Computed values

Within DFT-r2SCAN, NaSrP [P-62m] is found to have a conventional cell volume of 228.2 Å³ and a number of formula units Z of 3.
Within DFT-r2SCAN, hexagonal Mg3Al4C4S [P6_3/mmc, no. 194] is found to have a conventional cell volume of 297.8 Å³, a number of atoms in the cell of 24 and a volume per atom of 12.41 Å³.
monoclinic Nb3Zr2N5 [C2/m, no. 12] was studied in SevenNet-0 (machine-learned potential), where its conventional cell volume equals 231.6 Å³ and its number of formula units Z equals 2.
tetragonal GeSi2O6 [P4_2/mnm, no. 136] was studied in DFT-r2SCAN, where its conventional cell volume equals 148.9 Å³ and its number of formula units Z equals 2.
Within DFT-PBEsol, orthorhombic tridymite (silicon(IV) oxide) [C222_1, no. 20] is found to have a conventional cell volume (Z = 8) of 367.1 Å³.
tetragonal MgNb2Pd9 [P4/mmm, no. 123] was studied in DFT-r2SCAN, where its conventional cell volume (12 atoms) equals 183.0 Å³.
tetragonal ordered SnS0.75Se0.25 [I4/mmm, no. 139] was studied in DFT-PBEsol, where its conventional cell volume (16 atoms) equals 388.2 Å³ and its volume per atom equals 24.26 Å³.
Within DFT-PBEsol, orthorhombic MgCd2S3 [Immm, no. 71] is found to have a conventional cell volume (Z = 2) of 227.3 Å³.